Computed values

## NbWS4 [Pmmn, orthorhombic]
rev-vdW-DF2 results
unit cell volume (Z = 2): 224.0 Å³
volume per atom: 18.67 Å³

## VSn2S3Se3 [P3m1, trigonal]
PBE+D3(BJ) results
unit cell volume (9 atoms): 198.7 Å³

## Mg3S2Se [Cm]
DFT-LDA results
unit cell volume (24 atoms): 566.5 Å³

## tin dioxide [P21/c, monoclinic]
vdW-DF3-opt1 results
remark: doubtful: it relaxed to a cell whose proportions differ from the given one's by over 8%
unit cell volume: 284.7 Å³
number of formula units Z: 8

## Lu2MnPtO6 [P21/c]
PBE+U results
unit cell volume (Z = 2): 236.2 Å³

## beta-Li2TiO3 [C2/c]
GGA-PBE results
unit cell volume (Z = 8): 433.6 Å³

## Bi2ZnO6 [P42/mnm, tetragonal]
r²SCAN results
unit cell volume (18 atoms): 230.4 Å³
volume per atom: 12.80 Å³

## Si3As4 [P31c]
PET-MAD-S 1.6 (machine-learned potential) results
unit cell volume (Z = 4): 652.9 Å³

## AlVO4 [Cmcm]
r²SCAN results
unit cell volume: 258.1 Å³
number of atoms in the cell: 24

## BeSiSb2 [I-42d, tetragonal]
r²SCAN results
unit cell volume: 393.1 Å³
number of atoms in the cell: 16
volume per atom: 24.57 Å³

## molybdenum ditelluride [P63/mmc, hexagonal]
HSE06+D3 results
unit cell volume: 137.6 Å³
number of atoms in the cell: 6
volume per atom: 22.93 Å³

## AlIn2GaO4F4 [Cm, monoclinic]
HSE results
unit cell volume (24 atoms): 321.5 Å³